Calculated properties

ScRe2 (P63/mmc) by r2SCAN => CIE L* 83, CIELAB a* (+ red, − green) -1, b* coordinate in CIELAB colour space 7, C*<sub>ab</sub> 7
ordered K<sub>0.5</sub>Na<sub>0.5</sub>TlI<sub>2</sub> (P2/m) by r2SCAN+rVV10 => electron effective mass m<sub>e</sub>* at 3° to [101] 0.34 m₀, electron effective mass along [10−1] 0.80 m₀, effective electron mass in the b direction 0.86 m₀